First-principles data

r2SCAN meta-GGA predicts that Ge4 La2 Pt1 Ru3 (P4̄m2) has a reflectance (λ = 450 nm) of 39 %, a reflectance (λ = 550 nm) of 47 %, a reflectance (λ = 633 nm) of 45 % and a reflectance (λ = 650 nm) of 44 %.

r²SCAN+rVV10 predicts that F6 Hg2 Re1 (Cmmm) has an E_form of -1.90 eV atom⁻¹.

rev-vdW-DF2 gives Hf1 Se8 V2 Zr1 (P2/m) an average DOS within approximately ±0.4 eV of the Fermi level of 0.514 states/eV per atom, a spin polarization near the Fermi level of 59.25 % and a maximum site-projected spin moment of 1.230 Bohr magnetons.

HSE06 + SOC gives electrons in LaY15O24 (C2) a maximum S²σ/τ at 300 K of 3.0 ×10¹⁰ W/(m K² s), a maximum S²σ/τ at 600 K of 7.9 ×10¹⁰ W/(m K² s) and a maximum S²σ/τ at 900 K of 13 ×10¹⁰ W/(m K² s).

r2SCAN meta-GGA predicts that Au1 La1 Y1 Zn1 (P4mm) has an electric field gradient (EFG) V_zz at zinc nuclei of 0.90 ×10²¹ V/m², an asymmetry parameter of the electric field gradient at Zn of 0.00, a Zn quadrupolar coupling constant C_Q (absolute value) of 2.65 MHz and a highest Zn NQR frequency of 0.796 MHz.

r2SCAN meta-GGA gives the Ag₃In/AlGaN₂(0001) interface an interfacial energy γ of 1.12 J m⁻².

LDA+U predicts that a (101̄0) slab of U₃O₈ (triuranium octoxide) (P6̄2m) (5.9 Å film) has a maximum site-projected spin moment of 1.427 Bohr magnetons.

r2SCAN meta-GGA predicts that Sr2MgReO6 (I4/m) has a reflectance (λ = 450 nm) of 18 %, a reflectance (λ = 550 nm) of 14 %, a reflectance (λ = 633 nm) of 12 % and a reflectance (λ = 650 nm) of 11 %.

DFT-LDA gives Ge3 Mo1 S4 Se4 (P3m1) (remark: doubtful: it includes the strain energy of another functional's geometry) an E_form of -0.31 eV atom⁻¹.

r²SCAN+rVV10 gives a-(Al₂O₃)₀.₆₆₇(HfO₂)₀.₃₃₃ (remark: a learned potential made the glass) a density ρ of 4.732 g/cm³, an E of 152.853 GPa, an average cation coordination of 4.938, a mean bond distance of 1.880 angstrom and an energy of formation of -3.333 eV atom⁻¹.

r2SCAN meta-GGA gives EuBiO2(NO3) (Cm) a saturation magnetic polarisation J_s of 0.73 T and a spin polarization at E_F of 100 %.

DFT (PBEsol) gives Cd5 Se2 Te4 Zn1 (P3m1) an elastic tensor component C33 of 78.81 GPa, an elastic tensor component C44 of 12.73 GPa, a Voigt-Reuss-Hill Poisson ratio ν_VRH of 0.349, a longitudinal sound velocity v_l (polycrystalline) of 3.362 km/s, an aggregate shear-wave velocity V_S of 1.618 km/s and a Θ_D (elastic) of 172.3 K.